| formula | symmetry | theory | result |
|---|---|---|---|
| wurtzite-derived Zn₂PN₃ | - | HSE06+D3 | unit cell volume (Z = 4) 245.3 Å³; volume per atom 10.22 Å³ |
| PbB2GeO6 | R-3 | r2SCAN meta-GGA | unit cell volume (hexagonal axes) 331.0 Å³; number of atoms in the cell 30 |
| orthorhombic CoIr₂Nb | Amm2 | MACE-MPA-0 (machine-learned potential) | unit cell volume (16 atoms) 228.3 Å³ |
| monoclinic ordered Sn₀.₇₅Ge₀.₂₅S₂ | P2/m | r²SCAN+rVV10 | unit cell volume (12 atoms) 267.8 Å³; volume per atom 22.32 Å³ |
| tetragonal Cr₃VN | P4/nmm | r2SCAN meta-GGA | unit cell volume 111.2 Å³; number of atoms in the cell 10 |
| cubic Pd₃EuB | Pm3̄m | DFT (PBEsol) | unit cell volume (Z = 1) 79.20 Å³; volume per atom 15.84 Å³ |
| cubic Ca₃AsCl₃ | Pm3̄m | r²SCAN+rVV10 | unit cell volume (Z = 1) 186.8 Å³; volume per atom 26.68 Å³ |
| monoclinic MoWSi₄ | C2/m | DFT (PBEsol) | unit cell volume 160.0 Å³; number of formula units Z 2 |